DFT results

compound	space group	functional	remark	energy of mixing from Ba3CaSe4 and Sr3CaSe4 in the Cmmm structure [meV/atom]
ordered Ba₀.₅Sr₀.₂₅Ca₀.₂₅Se	No. 65	LDA (VWN)	doubtful: it includes the strain energy of another functional's geometry	35.36